First-principles data

ScCrO2Cl2 in Pmm2 | r2SCAN+U+rVV10 | hull distance: 53 meV/atom | ρ: 3.24 g/cm³
C6H3ONCl4 in P-1 | r2SCAN+rVV10 | hull distance: 235 meV/atom | cohesive energy Ec: 4.61 eV atom⁻¹ | ρ: 1.86 g/cm³
FeOF in P21/c | r2SCAN+U | hull distance: 14 meV/atom | ρ: 4.58 g/cm³; vs lab value: FeOF (rutile, P42/mnm): density = 4.58 g/cm³ (X-ray density, X-ray cell)
Ca2LaSbO6 in R-3 | r²SCAN | hull distance: 83 meV/atom | cohesive energy Ec: 5.60 eV atom⁻¹ | ρ: 5.01 g/cm³ | formation energy with SOC: -2.832 eV atom⁻¹
defect chalcopyrite CdGa2Te4 in I-4 | r2SCAN+rVV10 | hull distance: 0.0 meV/atom | cohesive energy Ec: 2.93 eV atom⁻¹ | ρ: 5.66 g/cm³ | formation energy with SOC: -0.436 eV atom⁻¹; vs lab value: density = 5.9 g/cm³ (defect chalcopyrite)
Mn(AsF6)2 in P-1 | r2SCAN+U+rVV10 | hull distance: 0.0 meV/atom | ρ: 3.91 g/cm³
Tl5I4Br in Immm | r2SCAN+rVV10 | hull distance: 27 meV/atom | cohesive energy Ec: 2.65 eV atom⁻¹ | ρ: 6.56 g/cm³ | formation energy with SOC: -0.660 eV atom⁻¹
CsLaCdTe3 in Cmcm | r2SCAN+rVV10 | hull distance: 0.0 meV/atom | cohesive energy Ec: 3.68 eV atom⁻¹ | ρ: 5.40 g/cm³ | formation energy with SOC: -1.365 eV atom⁻¹; vs lab value: density = 5.404 g/cm³ (orthorhombic, calculated from X-ray cell)
LaCoTeO6 in P312 | r2SCAN+U | hull distance: 0.0 meV/atom | ρ: 6.01 g/cm³ | formation energy with SOC: -2.058 eV atom⁻¹
Li2ZrSe2S in Immm | r²SCAN | hull distance: 27 meV/atom | cohesive energy Ec: 4.39 eV atom⁻¹ | ρ: 4.14 g/cm³
NaLiPtF6 in P-31c | r²SCAN | hull distance: 51 meV/atom | cohesive energy Ec: 3.79 eV atom⁻¹ | ρ: 5.14 g/cm³ | formation energy with SOC: -2.293 eV atom⁻¹
C26H48Cl2P2Pd in P1 | r2SCAN+rVV10 | hull distance: 45 meV/atom | cohesive energy Ec: 4.34 eV atom⁻¹ | ρ: 1.50 g/cm³
CsK2VCl6 in R3 | r2SCAN+U+rVV10 | hull distance: 84 meV/atom | ρ: 2.47 g/cm³
La4Cu3MoO12 in P21/m | r2SCAN+U | hull distance: 16 meV/atom | ρ: 5.75 g/cm³